F₃KOTe (space group #86) by r²SCAN => √⟨u_c²⟩ of K at 298 K 0.140 Å, rms displacement of K perpendicular to c at 298 K 0.180 Å, √⟨u_c²⟩ of Te at 298 K 0.125 Å, rms displacement of Te perpendicular to c at 298 K 0.116 Å, √⟨u_c²⟩ of O at 298 K 0.117 Å, rms displacement of O perpendicular to c at 298 K 0.146 Å
Ba₅Bi₂O₁₀ (space group #9) by r²SCAN => rms displacement of Ba along the a axis at 298 K 0.116 Å, rms displacement u_rms of Ba along [010] at T = 298 K 0.109 Å, √⟨u_c²⟩ of Ba at 298 K 0.109 Å, rms displacement of Bi along the a axis at 298 K 0.085 Å, rms displacement u_rms of Bi along [010] at T = 298 K 0.083 Å, √⟨u_c²⟩ of Bi at 298 K 0.075 Å
tricalcium disilicate (space group #46) by r²SCAN => rms displacement of Ca along the a axis at 298 K 0.087 Å, rms displacement u_rms of Ca along [010] at T = 298 K 0.082 Å, √⟨u_c²⟩ of Ca at 298 K 0.085 Å, rms displacement of Si along the a axis at 298 K 0.072 Å, rms displacement u_rms of Si along [010] at T = 298 K 0.065 Å, √⟨u_c²⟩ of Si at 298 K 0.072 Å
GeMnPd (space group #189) by r²SCAN => √⟨u_c²⟩ of Mn at 298 K 0.093 Å, rms displacement of Mn perpendicular to c at 298 K 0.106 Å, √⟨u_c²⟩ of Pd at 298 K 0.147 Å, rms displacement of Pd perpendicular to c at 298 K 0.088 Å, √⟨u_c²⟩ of Ge at 298 K 0.090 Å, rms displacement of Ge perpendicular to c at 298 K 0.105 Å